We ran PBEsol+DMFT on La3CoSn (Pm-3m) (+0.8% biaxial strain in the (111) plane) and found that its largest long-lived d-shell local moment in the paramagnetic state is 0.056 μ_B, its maximum instantaneous local moment of a d shell is 1.372 μ_B and its quasiparticle mass renormalization is 1.036. We ran r2SCAN on SrNiSi2 (Cmcm) and found that its modulus of elasticity in shear is 56.1 GPa, its modulus of elasticity is 139 GPa, its Poisson's ratio is 0.24, its ρ is 4.61 g cm⁻³, its bulk modulus B is 88.9 GPa and its elastic anisotropy index Aᵁ is 0.34.